Q: What does HSE06 give for pyrite-type GeN₂ ((001)-plane biaxial strain: +1%)?
A: The calculated smallest direct gap is 4.184 eV.

Q: What does r2SCAN give for ZrFe₂Ge in Fm3̄m, no. 225?
A: The wavelength (dip in reflectance) is 510 nm and the reflectance (dip in reflectance) is 40 %.

Task: estimate the r2SCAN result for PtFe₂MnN in P4/mmm, no. 123.
Answer: reflectance (450 nm) 44 %, reflectance (550 nm) 49 %, reflectance (633 nm) 45 % and reflectance (650 nm) 45 %

Task: estimate the r2SCAN result for PdRh₄B₂ in Ima2, no. 46.
Answer: magnetisation 0.067 T and spin polarisation at Fermi level -9 %